First-principles data

| formula | system | method | remark | result |
|---|---|---|---|---|
| P substituting for Ge or Si at the C49-TiSi₂(010)/Si₀.₅Ge₀.₅(001) interface | 1.62×10¹⁴ atoms/cm² | HSE06 | the reference site may not be converged; an idealized interface; the same calculation in r2SCAN failed its lab check | interface segregation energy with respect to a bulk-like site in Si₀.₅Ge₀.₅ -1.81 eV; impurity segregation energy at the interface with respect to the C49-TiSi₂ bulk -1.08 eV; difference in impurity formation energy, bulk C49-TiSi₂ minus bulk Si₀.₅Ge₀.₅ -0.73 eV |
| Pt in place of W at the interface of WSi2(110) on Si(001) | 1.12×10¹⁴ per cm² | HSE06 | another sort of site lies lower; an idealized interface; the same calculation in r2SCAN failed its lab check | interface segregation energy with respect to a bulk-like site in WSi₂ -2.68 eV; change in electron barrier height upon doping -0.01 eV |